Compound  Space group  Theory  Result
Cs3MgF5  I4/mcm  r²SCAN + SOC  hole-band spin splitting 0.00 meV; α (VB spin splitting) 0.00 eV Å; SOC-induced conduction-band spin splitting 0.00 meV; conduction-band spin-splitting coefficient α 0.00 eV Å
Cs₄Ag₂BiSb  Amm2, No. 38  r²SCAN + SOC  hole-band spin splitting 52 meV; SOC-induced conduction-band spin splitting 0.00 meV; conduction-band spin-splitting coefficient α 0.11 eV Å
CaBi₂F₈  C2/m, No. 12  r²SCAN + SOC  hole-band spin splitting 0.00 meV; α (VB spin splitting) 0.00 eV Å; SOC-induced conduction-band spin splitting 0.00 meV; conduction-band spin-splitting coefficient α 0.00 eV Å
Rb₃AgSe₂  R-3c, No. 167  r²SCAN + SOC  hole-band spin splitting 0.00 meV; α (VB spin splitting) 0.00 eV Å; SOC-induced conduction-band spin splitting 0.00 meV; conduction-band spin-splitting coefficient α 0.00 eV Å